3C-germanium carbide, substitutional Ga on the Ge site, 1 in 16 by r²SCAN => substitution energy E_sub 0.92 eV